- CO2Y3 [Immm, orthorhombic]: DFT (r2SCAN) Y 4d PDOS per atom integrated over occupied states 1.7, E_F-referenced center of mass of the occupied Y 4d partial DOS -3.89 eV, C 2p PDOS per atom integrated over occupied states 3.4, E_F-referenced center of mass of the occupied C 2p partial DOS -2.53 eV, O 2p PDOS per atom integrated over occupied states 4.9, E_F-referenced center of mass of the occupied O 2p partial DOS -6.02 eV
- CrGa2Ir4Sc [P4/mmm, tetragonal]: DFT (r2SCAN) Ga 4s PDOS per atom integrated over occupied states 1.2, E_F-referenced center of mass of the occupied Ga 4s partial DOS -7.63 eV, Ga 4p PDOS per atom integrated over occupied states 2.4, E_F-referenced center of mass of the occupied Ga 4p partial DOS -4.29 eV
- C10H10Br2CdN2 [Pnnm, orthorhombic]: r²SCAN+rVV10 C 2p PDOS per atom integrated over occupied states 2.9, occupied C 2p band center relative to the valence band maximum -5.10 eV, Br 4p PDOS per atom integrated over occupied states 5.7, occupied Br 4p band center relative to the valence band maximum -1.06 eV
- Sr2GaO3Cl [P4/nmm]: DFT (r2SCAN) Ga 4s PDOS per atom integrated over occupied states 0.5, occupied Ga 4s band center relative to the valence band maximum -5.92 eV, Ga 4p PDOS per atom integrated over occupied states 0.8, occupied Ga 4p band center relative to the valence band maximum -3.46 eV, O 2p PDOS per atom integrated over occupied states 5.2, occupied O 2p band center relative to the valence band maximum -1.87 eV
- InPo2Rb [I4/mcm, tetragonal]: r²SCAN+rVV10 Rb 4p PDOS per atom integrated over occupied states 6.0, occupied Rb 4p band center relative to the valence band maximum -11.17 eV, In 5s PDOS per atom integrated over occupied states 1.2, occupied In 5s band center relative to the valence band maximum -4.99 eV, In 5p PDOS per atom integrated over occupied states 1.7, occupied In 5p band center relative to the valence band maximum -3.66 eV
- LaSrTe2 [P-3m1, trigonal]: r²SCAN+rVV10 La 5d PDOS per atom integrated over occupied states 2.2, La 4f PDOS per atom integrated over occupied states 0.2, E_F-referenced center of mass of the occupied La 4f partial DOS -2.04 eV, Te 5s PDOS per atom integrated over occupied states 1.7, E_F-referenced center of mass of the occupied Te 5s partial DOS -12.01 eV, Te 5p PDOS per atom integrated over occupied states 4.9
- Na5Ni2(CO3)2(PO4)2 [Pm]: r²SCAN+U O 2p PDOS per atom integrated over occupied states 5.0, occupied O 2p band center relative to the valence band maximum -3.27 eV
- Y4Sb2PTe [P2/m]: r²SCAN+rVV10 Y 4d PDOS per atom integrated over occupied states 2.0, Sb 5s PDOS per atom integrated over occupied states 1.5, E_F-referenced center of mass of the occupied Sb 5s partial DOS -9.61 eV, Sb 5p PDOS per atom integrated over occupied states 3.9, E_F-referenced center of mass of the occupied Sb 5p partial DOS -2.69 eV, P 3p PDOS per atom integrated over occupied states 4.1
- Ba2CaCl6 [Immm, orthorhombic]: r²SCAN+rVV10 Ba 5p PDOS per atom integrated over occupied states 6.0, occupied Ba 5p band center relative to the valence band maximum -10.35 eV, Cl 3p PDOS per atom integrated over occupied states 5.8, occupied Cl 3p band center relative to the valence band maximum -1.20 eV
- Bi4MgO8 [P1]: DFT (r2SCAN) Bi 6s PDOS per atom integrated over occupied states 1.5, occupied Bi 6s band center relative to the valence band maximum -8.53 eV, Bi 6p PDOS per atom integrated over occupied states 1.3, occupied Bi 6p band center relative to the valence band maximum -3.86 eV, O 2p PDOS per atom integrated over occupied states 5.0, occupied O 2p band center relative to the valence band maximum -2.56 eV
- LaMgPd4Al2 [R-3m]: DFT (r2SCAN) Al 3p PDOS per atom integrated over occupied states 2.3, E_F-referenced center of mass of the occupied Al 3p partial DOS -3.14 eV
- HLaOSe [P2_1/m, monoclinic]: DFT (r2SCAN) H 1s PDOS per atom integrated over occupied states 0.3, occupied H 1s band center relative to the valence band maximum -6.71 eV, Se 4p PDOS per atom integrated over occupied states 4.7, occupied Se 4p band center relative to the valence band maximum -1.00 eV
- In2LaRu [Cmcm, orthorhombic]: DFT (r2SCAN) La 5d PDOS per atom integrated over occupied states 2.1, E_F-referenced center of mass of the occupied La 5d partial DOS -2.58 eV, La 4f PDOS per atom integrated over occupied states 0.3, E_F-referenced center of mass of the occupied La 4f partial DOS -1.48 eV, Ru 4d PDOS per atom integrated over occupied states 7.5, E_F-referenced center of mass of the occupied Ru 4d partial DOS -1.90 eV
- BaCa3Pd [Cm]: DFT (r2SCAN) Ba 5p PDOS per atom integrated over occupied states 6.0, E_F-referenced center of mass of the occupied Ba 5p partial DOS -14.59 eV, Pd 4d PDOS per atom integrated over occupied states 9.7, E_F-referenced center of mass of the occupied Pd 4d partial DOS -3.16 eV
- CrSb5Ti10 [I422, tetragonal]: DFT (r2SCAN) Ti 3d PDOS per atom integrated over occupied states 3.0, E_F-referenced center of mass of the occupied Ti 3d partial DOS -1.45 eV, Cr 3d PDOS per atom integrated over occupied states 5.1, E_F-referenced center of mass of the occupied Cr 3d partial DOS -1.95 eV, Sb 5s PDOS per atom integrated over occupied states 1.5, E_F-referenced center of mass of the occupied Sb 5s partial DOS -10.48 eV
- Rb2Al(IO3)6 [R-3]: DFT (r2SCAN) Rb 4p PDOS per atom integrated over occupied states 6.0, E_F-referenced center of mass of the occupied Rb 4p partial DOS -8.02 eV, Al 3p PDOS per atom integrated over occupied states 0.7, E_F-referenced center of mass of the occupied Al 3p partial DOS -4.88 eV, I 5p PDOS per atom integrated over occupied states 2.2, E_F-referenced center of mass of the occupied I 5p partial DOS -5.05 eV
- AgGdPbTe3 [P2_1/m, monoclinic]: r²SCAN+rVV10 Ag 4d PDOS per atom integrated over occupied states 9.9, occupied Ag 4d band center relative to the valence band maximum -4.15 eV, Pb 6s PDOS per atom integrated over occupied states 2.0, occupied Pb 6s band center relative to the valence band maximum -7.75 eV, Pb 6p PDOS per atom integrated over occupied states 1.7, Gd 5d PDOS per atom integrated over occupied states 2.0
- Cu2Pt3Ti2 [C2/m, monoclinic]: DFT (r2SCAN) Ti 3d PDOS per atom integrated over occupied states 2.8, E_F-referenced center of mass of the occupied Ti 3d partial DOS -2.92 eV, Pt 5d PDOS per atom integrated over occupied states 9.0, E_F-referenced center of mass of the occupied Pt 5d partial DOS -4.10 eV, Cu 3d PDOS per atom integrated over occupied states 9.7, E_F-referenced center of mass of the occupied Cu 3d partial DOS -3.12 eV
- Ag5Ge [Cmmm, orthorhombic]: DFT (r2SCAN) Ag 4d PDOS per atom integrated over occupied states 9.8, E_F-referenced center of mass of the occupied Ag 4d partial DOS -4.87 eV, Ge 4s PDOS per atom integrated over occupied states 1.8, E_F-referenced center of mass of the occupied Ge 4s partial DOS -8.25 eV, Ge 4p PDOS per atom integrated over occupied states 3.2, E_F-referenced center of mass of the occupied Ge 4p partial DOS -3.28 eV
- Bi5Ga2Sr4 [P2/m, monoclinic]: r²SCAN+rVV10 Ga 4s PDOS per atom integrated over occupied states 1.3, E_F-referenced center of mass of the occupied Ga 4s partial DOS -6.51 eV, Ga 4p PDOS per atom integrated over occupied states 2.4, Bi 6s PDOS per atom integrated over occupied states 1.8, E_F-referenced center of mass of the occupied Bi 6s partial DOS -10.83 eV, Bi 6p PDOS per atom integrated over occupied states 3.9
- AlLa2Mg3 [R-3m, rhombohedral]: DFT (r2SCAN) La 5d PDOS per atom integrated over occupied states 2.7, E_F-referenced center of mass of the occupied La 5d partial DOS -1.27 eV, La 4f PDOS per atom integrated over occupied states 0.1, E_F-referenced center of mass of the occupied La 4f partial DOS -0.75 eV, Al 3p PDOS per atom integrated over occupied states 2.8, E_F-referenced center of mass of the occupied Al 3p partial DOS -1.78 eV
- BS3Tl3 [P2_1/m, monoclinic]: DFT (r2SCAN) Tl 6s PDOS per atom integrated over occupied states 1.8, occupied Tl 6s band center relative to the valence band maximum -4.43 eV, Tl 6p PDOS per atom integrated over occupied states 0.9, B 2p PDOS per atom integrated over occupied states 2.3, S 3p PDOS per atom integrated over occupied states 4.5, occupied S 3p band center relative to the valence band maximum -2.42 eV
- BiCa2O6Y [R-3, rhombohedral]: DFT (r2SCAN) Y 4d PDOS per atom integrated over occupied states 1.2, occupied Y 4d band center relative to the valence band maximum -1.91 eV, Bi 6s PDOS per atom integrated over occupied states 0.9, occupied Bi 6s band center relative to the valence band maximum -7.98 eV, Bi 6p PDOS per atom integrated over occupied states 1.1, occupied Bi 6p band center relative to the valence band maximum -3.40 eV
- Mg5Ag3In [P63/mcm]: DFT (r2SCAN) Ag 4d PDOS per atom integrated over occupied states 9.9, E_F-referenced center of mass of the occupied Ag 4d partial DOS -5.52 eV, In 5s PDOS per atom integrated over occupied states 1.4, E_F-referenced center of mass of the occupied In 5s partial DOS -5.81 eV, In 5p PDOS per atom integrated over occupied states 3.1, E_F-referenced center of mass of the occupied In 5p partial DOS -3.35 eV
- YFeCrO5 [P21/c]: r²SCAN+U Y 4d PDOS per atom integrated over occupied states 1.1, occupied Y 4d band center relative to the valence band maximum -3.58 eV, Fe 3d PDOS per atom integrated over occupied states 5.7, occupied Fe 3d band center relative to the valence band maximum -5.89 eV, Cr 3d PDOS per atom integrated over occupied states 3.9, occupied Cr 3d band center relative to the valence band maximum -3.40 eV
- C12H17N3O7 [P-1, triclinic]: r²SCAN+rVV10 N 2p PDOS per atom integrated over occupied states 3.4, occupied N 2p band center relative to the valence band maximum -5.65 eV
- C5H7Br2ClN2O [P2_1/c, monoclinic]: r²SCAN+rVV10 N 2p PDOS per atom integrated over occupied states 3.6, occupied N 2p band center relative to the valence band maximum -6.34 eV, Br 4p PDOS per atom integrated over occupied states 5.0, occupied Br 4p band center relative to the valence band maximum -2.75 eV, Cl 3p PDOS per atom integrated over occupied states 5.7, occupied Cl 3p band center relative to the valence band maximum -1.48 eV
- HgI6PbTl2 [P1, triclinic]: r²SCAN+rVV10 Tl 6s PDOS per atom integrated over occupied states 2.0, occupied Tl 6s band center relative to the valence band maximum -3.99 eV, Tl 6p PDOS per atom integrated over occupied states 0.9, Pb 6s PDOS per atom integrated over occupied states 2.0, occupied Pb 6s band center relative to the valence band maximum -6.92 eV, Pb 6p PDOS per atom integrated over occupied states 1.6
- CaCuZn3 [Cmcm]: DFT (r2SCAN) Cu 3d PDOS per atom integrated over occupied states 9.8, E_F-referenced center of mass of the occupied Cu 3d partial DOS -3.15 eV, Zn 3d PDOS per atom integrated over occupied states 10, E_F-referenced center of mass of the occupied Zn 3d partial DOS -7.47 eV
- C8H16CuIN4S2 [C2/c]: r²SCAN+rVV10 C 2p PDOS per atom integrated over occupied states 2.7, occupied C 2p band center relative to the valence band maximum -6.22 eV, S 3p PDOS per atom integrated over occupied states 4.4, occupied S 3p band center relative to the valence band maximum -2.62 eV, I 5p PDOS per atom integrated over occupied states 5.6, occupied I 5p band center relative to the valence band maximum -1.78 eV
- C16H16N2O2 [P-1, triclinic]: r²SCAN+rVV10 C 2p PDOS per atom integrated over occupied states 2.8, occupied C 2p band center relative to the valence band maximum -5.35 eV, H 1s PDOS per atom integrated over occupied states 0.7, occupied H 1s band center relative to the valence band maximum -6.04 eV, O 2p PDOS per atom integrated over occupied states 4.1, occupied O 2p band center relative to the valence band maximum -5.06 eV
- LaCu6In6 [Immm]: DFT (r2SCAN) La 5d PDOS per atom integrated over occupied states 2.7, E_F-referenced center of mass of the occupied La 5d partial DOS -2.44 eV, La 4f PDOS per atom integrated over occupied states 0.1, E_F-referenced center of mass of the occupied La 4f partial DOS -1.85 eV, Cu 3d PDOS per atom integrated over occupied states 9.7, E_F-referenced center of mass of the occupied Cu 3d partial DOS -3.18 eV